Calculated properties

TaSi [P213, #198]; PET-MAD, harmonic, at constant volume, on a structure that the potential relaxed and DFT didn't; harmonic heat capacity at 298 K by a learned potential: 44.6 J/(mol K)
NiCa4 [Ibam, #72]; r2SCAN meta-GGA; energy above hull: 69 meV/atom; cohesive energy: 2.58 eV/atom; states at Fermi level: 0.74 per eV per atom; unenhanced Sommerfeld coefficient: 8.75 mJ/(mol K²); density: 2.16 g/cm³
amorphous Ag20Ge12Si11S57; r2SCAN+rVV10 (remark: a learned potential made the glass); vibrational entropy at 300 K: 4.01 k_B per atom; zero-point energy: 40.7 meV/atom
Y2LaAs3 [P-3m1, #164]; r2SCAN+rVV10; energy above hull: 13 meV/atom; cohesive energy: 5.50 eV/atom; states at Fermi level: 0.07 per eV per atom; unenhanced Sommerfeld coefficient: 1.02 mJ/(mol K²); density: 5.75 g/cm³